Computed values

## rhombohedral F6MgNi [R-3, rhombohedral]
r2SCAN+U results
energy of formation: -2.41 eV per atom

## rhombohedral As3CTe4Y8 [R-3m, rhombohedral]
r2SCAN+rVV10 results
unscreened plasma energy of free electrons: 3.27 eV
least unscreened plasma energy over polarisations: 2.59 eV
lowest plasmon: 16.11 eV
sunlight absorbed by an opaque piece: 66 %
daylight through a 10 nm film: 48 %
width of hyperbolic range: 0.06 eV

## BSe [R-3m]
r2SCAN+rVV10 results
rms displacement along one axis at 298 K (B): 0.081 Å
rms displacement along one axis at 298 K (Se): 0.075 Å

## rhombohedral Cd2O8Pt3 [R-3m, rhombohedral]
r²SCAN results
volume: 12.9 Å³ per atom

## tetragonal AlCo2Zn [P4/mmm, tetragonal]
r²SCAN results
plasma frequency: 2.89 eV
rms Fermi velocity: 2.55 ×10⁵ m/s
resistivity times mean free path: 16.7 ×10⁻¹⁶ Ω m²
lowest plasma frequency: 2.85 eV
highest plasma frequency: 2.96 eV
resistivity times mean free path along best axis: 14.6 ×10⁻¹⁶ Ω m²

## TlSe-type thallium indium diselenide
r²SCAN results
shear modulus: 14 GPa
Young's modulus: 36 GPa

## cubic Ac3CsF10 [Fm-3m, cubic], at 300 K
r²SCAN results
cubic forces at classical thermal displacements percent of harmonic: 21
four phonon percent of heat carrying phonons scattering: 22
tunnelling percent of conductivity: 30

## cubic AlGaMn6N2 [Fm-3m, cubic]
r²SCAN results
lowest optical phonon at the zone centre (negative if imaginary): 94.96 cm⁻¹

## tetragonal Sc4TiZn5 [P4/mmm, tetragonal]
r²SCAN results
volume: 17.8 Å³ per atom

## hexagonal AuNiO2 [P6_3/mmc, hexagonal]
MACE-MPA-0 (machine-learned potential) results
volume: 11.9 Å³ per atom

## tetragonal Au3TiZn2 [P4/mmm, tetragonal]
r²SCAN results
plasma frequency: 5.98 eV
rms Fermi velocity: 7.11 ×10⁵ m/s
resistivity times mean free path: 10.3 ×10⁻¹⁶ Ω m²
lowest plasma frequency: 4.92 eV
highest plasma frequency: 6.45 eV
resistivity times mean free path along best axis: 8.98 ×10⁻¹⁶ Ω m²

## Sm3DyHo4 [Pmn21], Dy and Sm on each other's sites, charge: 0
r²SCAN results
energy to exchange two nearby atoms: 0.00 eV